First-principles data

According to r2SCAN, BaFe2O4 (barium monoferrite) [Cmc21, orthorhombic] has a unit-cell volume (56 atoms) of 861.8 Å³. At the PBEsol level, Ir2Sr4O9 [P-3m1, trigonal] shows a conventional cell volume (15 atoms) of 215.7 Å³. According to r2SCAN, Cu3AsTe4 [Pmn21] has a unit-cell volume of 423.0 Å³, a number of atoms in the cell of 16 and a volume per atom of 26.44 Å³. According to r2SCAN, InTaO3 [Pm-3m] has a volume of the conventional unit cell (Z = 1) of 65.75 Å³. At the SevenNet-l3i5 (machine-learned potential) level, RhCuAl4 [P4/mmm] shows a conventional cell volume of 101.7 Å³ and a number of atoms in the cell of 6. At the r2SCAN level, TiSr2SiO6 [Fm-3m, cubic] shows a unit-cell volume (Z = 4) of 430.8 Å³. According to PBEsol, Nb4TiZrN6 [C2, monoclinic] has a unit cell volume of 252.3 Å³ and a number of atoms in the cell of 24. According to r2SCAN, Al6Rh5Fe [Immm, orthorhombic] has a unit cell volume of 309.8 Å³ and a number of atoms in the cell of 24.